According to DFT-r2SCAN, MgPt in P4/mmm has a total magnetic moment of 0.00 μB per formula unit.

At the rVV10 level, monoclinic MoWOF8 in Cm, monoclinic (remark: another spin order may be lower) shows a total magnetic moment of 2.00 μB per formula unit.

At the r2SCAN+rVV10 level, cubic Ba2AuBi in Fm-3m, cubic shows a total magnetic moment of 0.00 μB per formula unit.

According to r2SCAN+D4, α-manganese(II) molybdate in C2/m, monoclinic (remark: in its own antiferromagnetic order) has a total magnetic moment of 0.00 μB per formula unit.

According to r2SCAN+rVV10, Rb2SnBr2F2 in Pnma has a total magnetic moment of 0.00 μB per formula unit.

At the DFT-PBE level, MnNiSeTe in P3m1 (remark: doubtful; another spin order may be lower) shows a total magnetic moment of 3.18 μB per formula unit.

At the DFT-r2SCAN level, cubic lithium indium sulfide (LiInS2) in Fd-3m, cubic shows a total magnetic moment of 0.00 μB per formula unit.

According to r2SCAN+U, monoclinic Li3Co2Fe2O8 in C2/m, monoclinic has a total magnetic moment of 0.00 μB per formula unit.

At the DFT-r2SCAN level, tetragonal Ti2FeIr2PdAl2 in P-4m2, tetragonal (remark: another spin order may be lower) shows a total magnetic moment of 0.82 μB per formula unit.

At the TPSS level, orthorhombic MnAu3 in Cmmm, orthorhombic (remark: not the ground state) shows a total magnetic moment of 4.32 μB per formula unit.

According to DFT-r2SCAN, tetragonal Ir5Ga4Sn in P4/mmm, tetragonal has a total magnetic moment of 0.00 μB per formula unit.

At the r2SCAN+rVV10 level, orthorhombic lithium aluminum iodide (LiAlI4) in Pmn21, orthorhombic shows a total magnetic moment of 0.00 μB per formula unit.